Calculated properties

At the PBEsol+DMFT at 600 K level, V₃Rh₅O₁₆ (Cmmm) (double counting: following, bands: pbesol, kelvin: 600) (remark: with its metals' d counts shifted unequally) shows a quasiparticle weight by DMFT of 0.83.